{"compound": "monoclinic WO(P₂O₇)", "space_group": "C2/m", "system": "hydrogen interstitial defect", "method": "r²SCAN+rVV10 with HSE06 band edges", "remark": "further charges may be stable", "transition level above valence band (+1/0) [eV]": 2.60, "transition level below conduction band (+1/0) [eV]": 0.99}
{"compound": "MgGeN2", "space_group": "Cm", "system": "N vacancy, site 2a at 0.44 0 0.8", "method": "DD-RSH-CAM", "remark": "further charges may be stable", "transition level above valence band (+1/0) [eV]": 3.12, "transition level below conduction band (+1/0) [eV]": 0.28}
{"compound": "hafnon (hafnium silicate)", "system": "boron–nitrogen complex (B_Si–N_O)", "method": "r²SCAN", "transition level above valence band (-1/-2) [eV]": 2.70}
{"compound": "β-magnesium molybdate", "system": "hydrogen interstitial defect", "method": "HSE06", "transition level above valence band (+1/0) [eV]": 3.49, "transition level below conduction band (+1/0) [eV]": 1.71, "transition level above valence band (0/-1) [eV]": 5.13, "transition level below conduction band (0/-1) [eV]": 0.06}